## monoclinic CuSrO2 in P21/m
MACE-MPA-0 (machine-learned potential) results
unit cell volume (Z = 2): 117.9 Å³

## C6H6In2F2O4 in P-1
r2SCAN+D3(BJ)-ATM results
unit cell volume: 215.9 Å³
number of atoms in the cell: 20

## tetragonal Li2FCl in P4/mmm
PBE+D3(BJ) results
unit cell volume: 50.65 Å³
number of atoms in the cell: 4
volume per atom: 12.66 Å³

## tetragonal GaMg2Li in I4/mmm
r²SCAN results
volume of the conventional unit cell: 295.5 Å³
number of atoms in the cell: 16

## monoclinic SnGa2Ba8 in C2/m
r²SCAN results
volume of the unit cell (Z = 2): 974.4 Å³
volume per atom: 44.29 Å³

## AlCr2B2 MAB phase
r²SCAN results
cell volume (10 atoms): 93.90 Å³

## Pd4PtSe in C2/m
PBEsol results
volume of the unit cell: 179.9 Å³
number of formula units Z: 2

## cubic TiBa3O5 in P-43m
PBEsol results
unit cell volume (9 atoms): 171.8 Å³
volume per atom: 19.09 Å³

## tetragonal CuNb8 in I4/mmm
HSE06 results
volume of the conventional unit cell (18 atoms): 311.0 Å³
volume per atom: 17.28 Å³

## rhombohedral Sc2Cs2SO3 in R-3m
LDA results
unit cell volume (hexagonal axes): 617.9 Å³
number of formula units Z: 3

## monoclinic WZr2 in C2/m
PBEsol results
unit-cell volume (Z = 4): 236.2 Å³

## trigonal VTaB2C in P3m1
r²SCAN results
unit cell volume: 46.10 Å³
number of atoms in the cell: 5

## orthorhombic Ta2HfV2C5 in Immm
PET-OMat-S (machine-learned potential) results
cell volume (Z = 2): 213.1 Å³

## orthorhombic Ag2FeLa5 in Pbam
PBEsol results
unit cell volume: 450.6 Å³
number of atoms in the cell: 16
volume per atom: 28.16 Å³

## NbCo2Cu in Immm
PET-OMat-S (machine-learned potential) results
volume of the unit cell (8 atoms): 100.6 Å³
volume per atom: 12.58 Å³

## MgHf2N3 in C2/m
r²SCAN results
cell volume V: 270.0 Å³
number of formula units Z: 4

## monoclinic FeC2N2Te2 in C2/m
rev-vdW-DF2 results
volume of the unit cell (Z = 2): 256.1 Å³
volume per atom: 18.29 Å³

## BaAs2O6 in C2/c
r²SCAN results
unit cell volume: 512.8 Å³
number of atoms in the cell: 36
volume per atom: 14.24 Å³

## hexagonal RhMoP in P-62m
r²SCAN results
volume of the conventional unit cell: 122.4 Å³
number of formula units Z: 3

## Mg2Ga6N in Fm-3m
rMS-RPBEl results
unit cell volume (36 atoms): 650.1 Å³

## Sc2ZrN3 in C2/m
r²SCAN results
cell volume: 278.2 Å³
number of formula units Z: 4

## La3UAs4 in Pm-3m
SevenNet-0 (machine-learned potential) results
cell volume: 226.1 Å³
number of atoms in the cell: 8

## triclinic Au3AgO4 in P1
r²SCAN results
cell volume: 251.7 Å³
number of atoms in the cell: 16

## Ag2GeTe3 in Cmc21
r2SCAN+rVV10 results
unit-cell volume: 738.5 Å³
number of formula units Z: 4

## tetragonal Cu4Sr4Sb3As in I4mm
SevenNet-l3i5 (machine-learned potential) results
cell volume V: 612.1 Å³
number of formula units Z: 2

## orthorhombic V3Na8KO3S9 in Cmc21
HSE06 results
cell volume V (Z = 4): 2122 Å³
volume per atom: 22.10 Å³

## monoclinic PbPdPt in C2/m
PET-OMat-S (machine-learned potential) results
unit cell volume: 225.8 Å³
number of formula units Z: 4

## cubic Cu3Pt in Pm-3m
rev-vdW-DF2 results
unit cell volume: 50.92 Å³
number of formula units Z: 1

## TiAl in I41/amd
CHGNet 0.3.0 (machine-learned potential) results
volume of the conventional unit cell: 132.0 Å³
number of formula units Z: 4

## KSb2 in Fd-3m
r²SCAN results
cell volume (Z = 8): 775.7 Å³

## Hg2SSe in P4/nmm
PBEsol results
volume of the conventional unit cell (8 atoms): 173.7 Å³

## orthorhombic ThCa2Li4As4 in Immm
r²SCAN results
conventional cell volume (Z = 2): 450.1 Å³
volume per atom: 20.46 Å³